compound	space group	functional	result
HfV2Ga4	I4/mmm	r2SCAN	unit cell volume 214.6 Å³; number of formula units Z 2; volume per atom 15.33 Å³
Mg6RuZn12	R-3	r2SCAN	unit cell volume (hexagonal axes, Z = 3) 938.2 Å³
CdGa4P4Se	Cm, no. 8	HSE06	unit cell volume 435.6 Å³; number of atoms in the cell 20
RbMg4Bi2Te (rubidium magnesium bismuth telluride)	P4/mmm, no. 123	r2SCAN+rVV10	unit cell volume 259.4 Å³; number of atoms in the cell 8; volume per atom 32.42 Å³